{"formula": "BiLi₅O", "sg": "Pnma, no. 62", "xc": "r2SCAN+rVV10", "net magnetization [μB per atom]": 0.0}